Computed values

HSE run on Ni7Al (space group I4/mmm) finished: total spin moment = 4.90 μB per formula unit
GGA-PBEsol run on CuPd2V (space group Fmmm, No. 69) (remark: doubtful: it relaxed to a cell whose proportions differ from the given one's by over 8%) finished: net magnetisation = 0.00 μB per formula unit
r²SCAN run on Co3GeRh4 (space group I4/mmm, No. 139) finished: total spin moment = 9.3 μB per formula unit
r2SCAN+U run on Fe3In3MnO12Rh (space group P6_3/mmc, No. 194) (remark: the magnetic order is undecided) finished: total spin moment = 0.00 μB/formula unit
PBEsol+SOC run on FeGeRh2 (space group I4/mmm, No. 139) finished: net moment = 3.70 μB/formula unit
r²SCAN run on IrMn3RhSe8 (space group Cm, No. 8) (remark: not the ground state) finished: total magnetic moment = 11.00 μB/formula unit
r²SCAN run on FeAlSi (space group P4mm) finished: net magnetic moment per f.u. = 0.00 μ_B
r2SCAN+U run on BaHfNi2O6 (space group Pmm2, No. 25) finished: magnetic moment = 0.00 μB/formula unit
GGA-PBEsol run on CrTiHfN3 (space group Imm2) (remark: another spin order may be lower) finished: magnetic moment = 2.01 μB/formula unit
r2SCAN+rVV10 run on Sb2SrZn (space group Pnma, No. 62) finished: magnetic moment = 0.00 μB/formula unit
r2SCAN+rVV10 run on Cs3Ta6Sn2Sb4 (space group C2/m) finished: total magnetic moment per formula unit = 0.00 μB
r2SCAN+U run on AlO4W (space group P-42_1m, No. 113) finished: total magnetic moment = 0.00 μB/formula unit
r²SCAN run on FeIr2Zn2 (space group I4/mmm) finished: magnetic moment = 0.00 μB per formula unit
DFT-LDA run on Mg3MnY2 (space group P4/mmm, No. 123) (remark: another spin order may be lower) finished: net magnetic moment per f.u. = 3.57 μ_B
vdW-DF2 run on chromium(II) chloride (space group Pnnm, No. 58) (remark: in its own antiferromagnetic order) finished: magnetic moment = 0.00 μB per formula unit
GGA-PBEsol run on Cr3Hf2N7Ti2 (space group R3m, No. 160) (remark: another spin order may be lower) finished: total spin moment = 6.01 μB/formula unit
GGA-PBE run on BaO4RhSr (space group I4mm, No. 107) (remark: doubtful) finished: total magnetic moment = 1.06 μB per formula unit
r²SCAN run on GaAl2As3 (space group Imm2) finished: net magnetic moment = 0.00 μB/formula unit
GGA-PBEsol run on FeMn3Zn4 (space group P4/mmm, No. 123) (remark: another spin order may be lower) finished: net moment = 10.66 μB/formula unit
r²SCAN run on B2BeO4 (space group R-3, No. 148) finished: magnetic moment = 0.00 μB/formula unit
HSE06+D3 run on CdMgP4Sn2 (space group I-4, No. 82) finished: net magnetic moment = 0.00 μB per formula unit
r2SCAN+rVV10 run on Ca2N2Zn (space group I4/mmm, No. 139) finished: total spin moment = 0.00 μB/formula unit
r²SCAN run on CaGaMn (space group P4/nmm, No. 129) finished: magnetic moment per formula unit = 3.95 μB
GGA-PBEsol run on MgF2 (space group I41/amd) finished: magnetic moment = 0.00 μB per formula unit